{"compound": "Na2CaSb2", "space_group": "P42/mnm", "method": "PBE", "volume of the unit cell (Z = 4) [Å³]": 606.8}
{"compound": "trigonal ordered CdSe0.5Te0.5", "space_group": "P3m1, No. 156", "method": "LDA", "unit cell volume (4 atoms) [Å³]": 120.5}
{"compound": "orthorhombic SnNa2S2Te", "space_group": "Imm2, No. 44", "method": "PBEsol", "conventional cell volume (Z = 2) [Å³]": 378.1, "volume per atom [Å³]": 31.51}
{"compound": "orthorhombic GaIr3", "space_group": "Imm2, No. 44", "method": "r2SCAN", "unit cell volume (8 atoms) [Å³]": 113.3}
{"compound": "tetragonal Mn2La3N3P2", "space_group": "I4/mmm, No. 139", "method": "PBEsol", "volume of the unit cell [Å³]": 304.8, "number of atoms in the cell": 20, "volume per atom [Å³]": 15.24}
{"compound": "cubic IrRe3", "space_group": "Pm-3m, No. 221", "method": "SevenNet-0 (machine-learned potential)", "unit cell volume [Å³]": 59.83, "number of formula units Z": 1}
{"compound": "monoclinic RuCo2IrSi4", "space_group": "Pm, No. 6", "method": "MACE-MPA-0 (machine-learned potential)", "volume of the conventional unit cell [Å³]": 103.2, "number of formula units Z": 1}
{"compound": "MoAu7", "space_group": "Im-3m", "method": "MACE-MPA-0 (machine-learned potential)", "volume of the conventional unit cell (Z = 2) [Å³]": 290.5}
{"compound": "orthorhombic CuPtMo5Nb", "space_group": "Pmm2, No. 25", "method": "PBEsol", "unit cell volume [Å³]": 120.6, "number of atoms in the cell": 8, "volume per atom [Å³]": 15.07}
{"compound": "monoclinic Zn3BeTe4", "space_group": "Cm, No. 8", "method": "MACE-MPA-0 (machine-learned potential)", "conventional cell volume (32 atoms) [Å³]": 895.5, "volume per atom [Å³]": 27.98}
{"compound": "monoclinic Ti5VC6", "space_group": "C2/m, No. 12", "method": "MACE-MPA-0 (machine-learned potential)", "unit cell volume [Å³]": 238.0, "number of formula units Z": 2}
{"compound": "CuZnP2O7", "space_group": "P21/c", "method": "r2SCAN+U", "unit cell volume [Å³]": 477.0, "number of formula units Z": 4}
{"compound": "hexagonal CdS", "space_group": "P63/mmc, No. 194", "method": "r2SCAN+rVV10", "volume of the conventional unit cell (Z = 2) [Å³]": 95.36, "volume per atom [Å³]": 23.84}
{"compound": "orthorhombic HgZr2N", "space_group": "Cmcm, No. 63", "method": "r2SCAN", "cell volume (16 atoms) [Å³]": 269.4}
{"compound": "rhombohedral VTiNi2O6", "space_group": "R3, No. 146", "method": "PBE+U", "unit-cell volume (hexagonal axes, 30 atoms) [Å³]": 309.0, "volume per atom [Å³]": 10.30}
{"compound": "Sc2Hf2Co3", "space_group": "R-3m", "method": "r2SCAN", "conventional cell volume (hexagonal axes, 21 atoms) [Å³]": 360.1, "volume per atom [Å³]": 17.15}